alpha-aluminum(III) oxide in #167, oxygen divacancy
functional: hybrid DFT (HSE06)
remark: shallow levels aren't counted
q_max (most positive stable charge): 4 e